PBE+D3(BJ) predicts that NbWS3Te in Pmm2, orthorhombic has a volume of the conventional unit cell of 235.2 Å³ and a number of atoms in the cell of 12.
r²SCAN gives Sc4Se3S in Pm-3m, cubic a volume of the conventional unit cell (8 atoms) of 157.5 Å³ and a volume per atom of 19.69 Å³.
PBEsol predicts that NaGe3 in Pm-3m has a volume of the unit cell (4 atoms) of 75.58 Å³.
r²SCAN predicts that TiNb4Mo3 in Pmmm, orthorhombic has a volume of the unit cell of 134.6 Å³, a number of atoms in the cell of 8 and a volume per atom of 16.83 Å³.
PBEsol gives HfVO4 in I4_1md, tetragonal a cell volume (Z = 4) of 265.0 Å³ and a volume per atom of 11.04 Å³.
MACE-MPA-0 (machine-learned potential) gives Li2BiPO6 in R3, rhombohedral a unit-cell volume (hexagonal axes) of 323.4 Å³ and a number of formula units Z of 3.
revPBE gives Mg6S5Te in P3m1 a volume of the unit cell (Z = 1) of 309.2 Å³.
r²SCAN gives C15 NbCr2 a cell volume (24 atoms) of 328.2 Å³.